Computed values

* ordered MgTe0.75S0.25 (P-4m2, tetragonal), temperature: 300, grain: 20, mass of: S, mass: 79.0: Boltzmann equation in r²SCAN+rVV10, with S's mass set to 79 relative coherence contribution to the lattice thermal conductivity at 300 K (BTE, r2SCAN, one element's mass changed) 0.73 %, four-phonon contribution to the total scattering rate of heat-carrying phonons at 300 K with one element's mass modified (BTE, r2SCAN) 15.1 %, phonon MFP at 50% κL accumulation at 300 K from the r2SCAN BTE with the atomic mass of one element modified 77.3 nm, lattice thermal conductivity along the a axis at 300 K from the Boltzmann transport equation in r2SCAN with the atomic mass of one element changed 9.63 W/(m K), b-direction κph at 300 K from the Peierls–Boltzmann equation at the r²SCAN level, with one element assigned a different atomic mass 9.63 W/(m K), c-axis lattice thermal conductivity at 300 K from the Boltzmann transport equation in r2SCAN with the atomic mass of one element altered 7.04 W/(m K)
* ZnCN2 (I-42d, tetragonal), temperature: 300, grain: 20, mass of: Zn, mass: 14.0: Boltzmann equation in r²SCAN, with Zn's mass set to 14 relative coherence contribution to the lattice thermal conductivity at 300 K (BTE, r2SCAN, one element's mass changed) 5.94 %, four-phonon contribution to the total scattering rate of heat-carrying phonons at 300 K with one element's mass modified (BTE, r2SCAN) 37.7 %, phonon MFP at 50% κL accumulation at 300 K from the r2SCAN BTE with the atomic mass of one element modified 40.5 nm, lattice thermal conductivity along the a axis at 300 K from the Boltzmann transport equation in r2SCAN with the atomic mass of one element changed 7.32 W/(m K), b-direction κph at 300 K from the Peierls–Boltzmann equation at the r²SCAN level, with one element assigned a different atomic mass 7.32 W/(m K), c-axis lattice thermal conductivity at 300 K from the Boltzmann transport equation in r2SCAN with the atomic mass of one element altered 9.29 W/(m K)